First-principles data

When Ca$_{2}$IrAgN (P4/mmm) is calculated with r²SCAN, the ε$_{1}$ at 633 nm is -4.5 and the absorptive part ε$_{2}$ of the complex permittivity for 633 nm light is 12.
We ran HSE06 on Na$_{2}$SrF$_{4}$ (I4$_{1}$/amd) and found that its calculated minimum direct band gap is 8.40 eV and its calculated fundamental gap including spin–orbit effects is 8.37 eV.
We ran r2SCAN+rVV10 on L12 CoPt$_{3}$ and found that its formation energy is -0.13 eV/atom.
When half-Heusler HfCoAs (at a temperature of 600 K) is calculated with r²SCAN, the lattice heat conductivity is 9.4 W m⁻¹ K⁻¹, the κ$_{lat}$ without phonon-isotope scattering is 9.4 W m⁻¹ K⁻¹, the lattice thermal conductivity including grain-boundary scattering (100 nm grains) is 6.3 W m⁻¹ K⁻¹, the thermal diffusivity α (lattice only) is 3.7 mm²/s, the volumetric specific heat at constant volume is 2.54 MJ/(m³ K) and the heat-capacity-weighted anharmonic phonon linewidth as a percentage of frequency is 1.1.
When Mn$_{4}$Ir$_{2}$GaSi (P-4m2) is calculated with r²SCAN, the bulk modulus is 165 GPa.
We ran r2SCAN+rVV10 on tetragonal CoPt(001)/cubic Ti$_{2}$C(100) and found that its ideal work of separation is 4.04 J m-2, its minimum distance across the interface d$_{min}$ is 2.17 Å and its junction contact potential is 1.39 eV.
We ran HSE06 on antisite aluminum on the yttrium sublattice (AlY) in YAlF$_{6}$ (Fm-3m) (remark: further charges may be stable) and found that its donor level (+1/0) above E$_{v}$ is 0.99 eV and its donor level (+1/0) below E$_{c}$ is 8.58 eV.
When CaMg$_{3}$Cu (Cmmm) is calculated with r²SCAN, the unscreened Drude ħω_p is 5.29 eV, the smallest principal Drude plasma energy ħω_p is 4.23 eV, the lowest-energy plasmon is 10.61 eV, the localised surface plasmon Q factor (−ε$_{1}$/ε$_{2}$) for 633 nm light is 1.7, the solar absorptivity of the opaque material is 21 % and the daylight transmission at 10 nm thickness is 34 %.
When La$_{2}$Zn$_{5}$Si$_{3}$ (P-4m2) is calculated with r²SCAN, the unscreened Drude ħω_p is 2.79 eV, the smallest principal Drude plasma energy ħω_p is 2.36 eV, the lowest-energy plasmon is 13.60 eV, the localised surface plasmon Q factor (−ε$_{1}$/ε$_{2}$) for 633 nm light is 0.27, the solar absorptivity of the opaque material is 35 % and the daylight transmission at 10 nm thickness is 16 %.
We ran r²SCAN on Ru$_{2}$PdGa$_{4}$ (I4/mmm) and found that its Drude plasma energy ħΩ_p is 4.91 eV, its r.m.s. Fermi speed is 6.03 ×10⁵ m/s, its ρλ is 13.5 ×10⁻¹⁶ Ω m², its minimum unscreened plasma frequency is 4.55 eV, its ω$_{p}$,max is 5.07 eV and its figure of merit ρλ along the optimal transport axis is 13.1 ×10⁻¹⁶ Ω m².
When LaSbTe$_{3}$ (Pnma) is calculated with rev-vdW-DF2, the magnetization M is 0.00 μB/atom.
We ran r²SCAN on Nb2Mo5 (C2/m) and found that its shortest Mo–neighbor distance in the first coordination shell is 2.715 Å and its maximum first-shell Mo–neighbour separation r$_{max}$ is 2.790 Å.
We ran CHGNet 0.3.0 (machine-learned potential) on CaCuO$_{2}$ (P2$_{1}$/m) (external pressure of 2 GPa) and found that its mean atomic volume is 12.6 Å³/atom.
We ran r2SCAN with HSE06 band edges on interstitial F in Mg2(BO3)F (Pnma) (remark: further charges may be stable) and found that its zero-phonon line energy E$_{ZPL}$ for capture of an electron by the defect with charge 0 is 4.01 eV, its reorganisation energy λ for electron capture by a centre of charge 0 is 1.86 eV, its mean energy of the phonons coupled to electron capture by a center of charge 0 is 92 meV, its lower bound on the Huang–Rhys factor S for electron capture in charge state 0 is 20.3, its classical barrier for nonradiative electron capture in the 0 charge state is 0.62 eV and its peak photon energy emitted if electron capture by the 0 charge state is radiative is 2.15 eV.
When a 2D sheet of ZrMoSe$_{4}$ (Cm) (2-layer) is calculated with optPBE-vdW, the calculated direct band gap is 0.355 eV.
We ran r²SCAN on Rb$_{3}$P$_{6}$N$_{11}$ (P4$_{1}$32) and found that its modulus of rigidity (G) is 59.1 GPa, its elastic modulus (E) is 138 GPa, its Poisson's ratio is 0.17, its crystallographic density D$_{x}$ is 3.40 g/cm3, its bulk modulus B is 69.4 GPa and its Ranganathan–Ostoja-Starzewski anisotropy index is 0.01.
We ran r²SCAN on Sr$_{3}$Mg$_{6}$In$_{5}$ (Immm) and found that its ρ$_{a}$(300 K) is 38 μΩ·cm, its b-axis resistivity at 300 K is 40 μΩ·cm and its electrical resistivity along the c axis at 300 K is 110 μΩ·cm.
We ran r²SCAN on CdGa$_{2}$SnN$_{4}$ (I-42m) and found that its crystallographic density D$_{x}$ is 6.65 g/cm3, its decomposition energy (negative if stable) is 131 meV/atom and its E$_{coh}$ is 3.85 eV/atom.
When Mo$_{6}$AlSi (P4/mmm) is calculated with r²SCAN, the mean atomic volume is 15.1 Å³/atom.
When Nb3Mo4 (I4/mmm) is calculated with r²SCAN, the interband imaginary permittivity ε″ at 0.5 eV is 44, the interband imaginary permittivity ε″ at 0.75 eV is 47, the interband imaginary permittivity ε″ at 1 eV is 32, the interband imaginary permittivity ε″ at 1.25 eV is 27, the interband imaginary permittivity ε″ at 1.5 eV is 31 and the interband imaginary permittivity ε″ at 2 eV is 27.
When InGa$_{2}$Sn$_{2}$ (P4/mbm) is calculated with r²SCAN, the DOS(E$_{F}$) (with SOC) is 0.51 per eV per atom.
When C$_{24}$H$_{24}$CoN$_{6}$O$_{4}$ (P-1) is calculated with r2SCAN+rVV10 shifted to the HSE06 gap, the refractive index at 43° from [001] at a wavelength of 589 nm is 1.61, the n (λ = 589 nm, E at 16° to b) is 1.81 and the 589 nm refractive index along an indicatrix axis inclined at 35° to a is 1.85.
We ran r2SCAN + spin-orbit coupling on electron carriers in K$_{2}$PbCr$_{2}$O$_{8}$ (R-3m) and found that its Seebeck coefficient at 900 K and a carrier concentration of 1e+18 cm⁻³ is -719 μV K⁻¹, its Seebeck coefficient at 900 K and a carrier concentration of 1e+19 cm⁻³ is -521 μV K⁻¹, its Seebeck coefficient at 900 K and a carrier concentration of 1e+20 cm⁻³ is -323 μV K⁻¹ and its Seebeck coefficient at 900 K and a carrier concentration of 1e+21 cm⁻³ is -136 μV K⁻¹.
We ran r²SCAN on YZr2Pt9 (P4/mmm) and found that its formation energy is -1.11 eV/atom.